DFT results

Q: What does r²SCAN give for W₂Co₃Ag₃ (Amm2, no. 38) (at a pressure of 5 GPa)?
A: The longest distance from Co to its first shell of neighbours is 2.892 Å and the change in volume is -3.039 %.